1. pyrochlore bismuth iridate: DFT (r2SCAN) interband ε2 (0.5 eV) 12, interband ε2 (0.75 eV) 11, interband ε2 (1 eV) 7.1, interband ε2 (1.25 eV) 5.3, interband ε2 (1.5 eV) 5.6, interband ε2 (2 eV) 1.4
2. Bi$_{2}$Sc$_{6}$V [P-62m, no. 189]: DFT (r2SCAN) states at Fermi level with spin-orbit coupling 0.61 per eV per atom
3. ordered GaP$_{0.4}$As$_{0.4}$Sb$_{0.2}$ [R3m, no. 160]: DFT (r2SCAN) lowest optical phonon at the zone centre (negative if imaginary) 40.81 cm⁻¹
4. CN$_{4}$Si$_{2}$ [Aea2, no. 41], neutral missing C atom (v$_\text{C}$), C-rich: DFT (r2SCAN) unrelaxed formation energy 8.21 eV, change of net moment 0.0 μB
5. Ba2 Ga1 Sc1 Se5 [Cmc21]: r2SCAN+rVV10 computed least direct gap 1.56 eV
6. copper aluminium ditelluride [Pm, no. 6], free-standing 2D crystal, 1 layer: r2SCAN+D3(BJ) cleavage energy 0.32 J/m²
7. C$_{2}$FrO$_{6}$Y [C2/c, no. 15]: hybrid DFT (HSE06) computed band gap 6.03 eV
8. Al$_{6}$Ca$_{4}$CrO$_{16}$ [I-4, no. 82]: DFT (r2SCAN) strongest Raman line 923 cm-1, strongest Raman line percent of area 40, strongest Raman line efficiency 78 ×10⁻⁹ per cm per sr, total Raman efficiency 190 ×10⁻⁹ per cm per sr, mean electronic permittivity 2.66
9. Al$_{3}$NiTa$_{2}$ [R-3m, no. 166]: EAM (force field) (remark: doubtful: it relaxed to a cell whose proportions differ from the given one's by over 8%) volume 16.0 Å³ per atom
10. CsLuCdTe3 [Cmcm]: r2SCAN+rVV10 rms displacement along one axis at 298 K (Cs) 0.159 Å, rms displacement along one axis at 298 K (Lu) 0.115 Å, rms displacement along one axis at 298 K (Cd) 0.133 Å, rms displacement along one axis at 298 K (Te) 0.117 Å
11. lanthanum aluminum germanide [P6$_{3}$/mmc, no. 194], substitutional Sr on the La site (Sr$_\text{La}$) (site 1 of 2), 1 in 12: DFT (PBEsol) substitution energy 0.73 eV
12. MnP-type molybdenum monoarsenide: DFT (r2SCAN) mean on site force constant (Mo) 212 N/m, mean on site force constant (As) 196 N/m
13. As$_{2}$STe$_{2}$ [P-1, no. 2], n-type conduction: r2SCAN with spin–orbit coupling (remark: The undoped crystal's own electrons and holes change the coefficient by 10 μV/K or more up to 10¹⁸ per cm³ at 600 K and up to 10¹⁹ at 900 K, and the second set's often at heavier doping and lower temperature too. Those values hang on the gap, and on giving electrons and holes the same relaxation time. r2SCAN usually makes a gap too narrow. HSE06 gives these bands a gap of 0.74 eV) highest power factor over relaxation time (with a coefficient of at least 100 microvolt per K, 300 K) 12 ×10¹⁰ W/(m K² s)
14. BNbPd [Cmcm, no. 63]: DFT (r2SCAN) states at the Fermi level 0.45 per eV per atom
15. Au$_{4}$ScZr$_{3}$ [I4mm, no. 107]: hybrid DFT (HSE06) density of states within about 0.4 eV of the Fermi level 0.509 states/eV per atom, shear modulus (Hill average) 57.82 GPa, Young's modulus (Hill average) 150.4 GPa, highest zone-centre vibration of the computed cell 235.6 cm⁻¹, Poisson's ratio (Hill average) 0.301, longitudinal speed of sound in a polycrystal 4.187 km/s
16. CuNiO$_{7}$P$_{2}$ [P-1, no. 2]: r2SCAN+U Neel temperature 19 K, mean field temperature 27 K, Curie Weiss temperature -17 K, magnon bandwidth 17 meV, fastest magnon speed 3.7 km/s, slowest magnon speed 1.0 km/s
17. Fm-3m LaMg3(100) on P21/c HfO2(10-1): r2SCAN+rVV10 (remark: this method failed a lab check: work of separation) work of separation 1.51 J/m²
18. rock-salt calcium monosulfide: DFT (r2SCAN) density 2.59 g/cm³, energy above competing phases -399 meV/atom, cohesive energy 4.98 eV/atom [measured: density 2.58 g/cm³ (oldhamite, 298 K), cohesive energy 4.85 eV per atom (rock-salt)]
19. CoK$_{2}$O$_{10}$P$_{2}$W [P4$_{1}$2$_{1}$2, no. 92]: r2SCAN+U shifted to the HSE06 gap refractive index at long wavelengths 1.76, electronic permittivity 3.09, refractive index at 589 nm 1.80, birefringence at long wavelengths 0.051, birefringence at 589 nm 0.061, Abbe number 25
20. orthorhombic BaZnOS(010)/MoSi2-type OsAl$_{2}$(001): r2SCAN+rVV10 with HSE06 band edges valence offset (film less substrate) -2.29 eV, conduction offset (film less substrate) 0.05 eV
21. Pt$_{3}$S$_{2}$Se [P4$_{2}$/mmc, no. 131], temperature: 900, bands: hse06, carriers: holes, doping: 19: AMSET without the carriers' screening of phonons (r2SCAN's bands fitted to HSE06's, with spin-orbit coupling) Seebeck coefficient with 10¹⁹ holes per cm³ at 900 K by AMSET 539 μV/K
22. Cu$_{4}$ScZn$_{2}$ [I4/mmm, no. 139]: DFT (r2SCAN) elastic constant (C11) 174 GPa, elastic constant (C12) 123 GPa, elastic constant (C13) 74.0 GPa, elastic constant (C33) 229 GPa, elastic constant (C44) 32.0 GPa, elastic constant (C66) 53.9 GPa
23. BaBiSb [P2$_{1}$/m, no. 11]: r2SCAN+rVV10 states at the Fermi level per eV per atom of its element (Ba 5d) 0.065, states at the Fermi level per eV per atom of its element (Bi 6s) 0.008, states at the Fermi level per eV per atom of its element (Bi 6p) 0.069, states at the Fermi level per eV per atom of its element (Sb 5s) 0.016, states at the Fermi level per eV per atom of its element (Sb 5p) 0.18
24. CsVCl6 [R-3m]: HISS computed smallest direct gap 2.490 eV, shear modulus (Hill average) 1.91 GPa, Young's modulus (Hill average) 5.25 GPa, elastic constant C11 12.75 GPa, elastic constant C12 5.53 GPa, elastic constant C13 2.60 GPa
25. (NH$_{4}$)$_{2}$C$_{8}$O$_{4}$F$_{4}$ [C2/m, no. 12]: r2SCAN with spin–orbit coupling valence spin splitting 0.00 meV, valence spin splitting coefficient α 0.00 eV Å, conduction spin splitting 0.00 meV, conduction spin splitting coefficient α 0.00 eV Å
26. orthorhombic molybdenum nickel boride, (001)-oriented surface, outermost layer Mo, subsurface Mo: DFT (r2SCAN) work function 4.57 eV
27. magnesium germanium diphosphide [I-42d, no. 122], substitutional Li on the Mg site (Li$_\text{Mg}$): hybrid DFT (HSE06) (remark: further charges may be stable) transition level above valence band (0/-1) 0.05 eV, transition level below conduction band (0/-1) 2.06 eV
28. Co$_{2}$Hf$_{2}$In$_{5}$Zr$_{2}$ [P2/m, no. 10]: DFT (r2SCAN) energy of formation -0.38 eV per atom
29. RbBrCl2 [R-3m]: r2SCAN+rVV10 shifted to the HSE06 gap computed onset above band gap 0.32 eV, direct absorption at 589 nm 0.00 per μm, efficiency of an ideal solar cell 0.5 μm thick by direct absorption 0.2 %
30. In3AlSb2As2 [R3m]: PET-OMat-S (machine-learned potential) shear modulus (Hill average) 21.08 GPa, Young's modulus (Hill average) 54.47 GPa, elastic constant C11 72.91 GPa, elastic constant C12 29.45 GPa, elastic constant C13 25.90 GPa, elastic constant C33 85.28 GPa
31. K2Mg(SO4)2·6H2O [P21/c]: DFT (r2SCAN) bulk over shear modulus 2.33, longitudinal sound speed 4.54 km/s, transverse sound speed 2.37 km/s, mean sound speed 2.65 km/s, Debye temperature 361 K, minimum lattice thermal conductivity 1.1 W/(m K)
32. AgGaSc$_{2}$ [P4/mmm, no. 123], (110)-oriented surface, 4.7 Å film: hybrid DFT (HSE06) work function 3.87 eV